First-principles data

Within HSE06, a random alloy of Cu2HgSiSe3.583S0.417 [Pmn21] is found to have a calculated band-gap bowing of 0.02 eV.